Computed values

We ran PET-OMat-S (machine-learned potential) on a (010) slab of Ir5Ti6W (Cmmm) (6.4 Å slab) and found that its surface energy is 1.90 J/m².
We ran r²SCAN+rVV10 on Ra3S7Zr2 (I4/mmm) and found that its field gradient Vzz (Zr) is -1.22 ×10²¹ V/m², its field gradient's asymmetry (Zr) is 0.00, its quadrupole coupling size (Zr) is 5.19 MHz and its highest NQR line (Zr) is 1.56 MHz.
When CdGe2MgP4 (I-4) (T = 300 K) is calculated with r2SCAN meta-GGA, the median free path (heat carriers) is 290 nm, the median speed (heat carriers) is 2.7 km/s and the median lifetime (heat carriers) is 85 ps.
When Br5I3V4 (Cm) is calculated with r²SCAN+D3(BJ) (remark: not the ground state), the volume is 28.4 Å³ per atom.
We ran r²SCAN+rVV10 on Cmcm SrSn(010) on R-3m Ba3As2O8(0001) and found that its shortest distance across is 2.63 Å and its interface dipole is 1.96 eV.
When AlInNa2Te4 (I-4) is calculated with DFT (PBEsol), the volume is 35.2 Å³ per atom.
We ran r²SCAN+rVV10 on Fr3RbS2 (P-4m2) and found that its electron mass (in the ab plane) is 0.30 m_e and its electron mass (along c) is 0.31 m_e.
We ran r2SCAN meta-GGA on Hf2NZn (P63/mmc) and found that its mean Bader basin volume (Hf) is 14.2 Å³, its mean Bader basin volume (Zn) is 21.9 Å³ and its mean Bader basin volume (N) is 11.8 Å³.
We ran r2SCAN meta-GGA on Cr4Mo3W (Pmmm) and found that its elastic constant (C11) is 470 GPa, its elastic constant (C12) is 131 GPa, its elastic constant (C13) is 130 GPa, its elastic constant (C22) is 400 GPa, its elastic constant (C23) is 195 GPa and its elastic constant (C33) is 398 GPa.
We ran r2SCAN meta-GGA on lithium calcium silicate (Li2CaSiO4) (I-42m) and found that its elastic constant (C11) is 234 GPa, its elastic constant (C12) is 50.3 GPa, its elastic constant (C13) is 74.9 GPa, its elastic constant (C33) is 109 GPa, its elastic constant (C44) is 71.9 GPa and its elastic constant (C66) is 56.0 GPa.
We ran HISS on Au2InY (Fm-3m) (keeping the ZrAu2In lattice) and found that its lowest optical phonon at the zone centre (negative if imaginary) is 82.76 cm⁻¹.
We ran r2SCAN meta-GGA on CuLa3Ni2O9 (P-3c1) (wavelength: 633, thickness: 10) and found that its least plasma energy over polarisations is 2.79 eV, its ratio of the second-greatest to the greatest of the three principal plasma energies is 0.99, its reflectance at 633 nm is 37 %, its plasmonic quality −ε1/ε2 at 633 nm is 0.00, its lightness L* is 66 and its redness a* is -1.